{"compound": "Zr5Te6", "space_group": "P-3m1", "system": "Sc(Zr) (site 4 of 4), 1 in 15", "method": "HSE06 hybrid DFT", "density of electronic states g(E) within roughly 0.4 eV on either side of the Fermi level [states/eV per atom]": 0.439}